compound & case & method & calculated smallest direct band-gap energy E$_g$,dir [eV] \\
\hline
magnesium aluminate spinel & with r2SCAN cell and atomic positions & HSE06 with spin-orbit coupling & 7.18 \\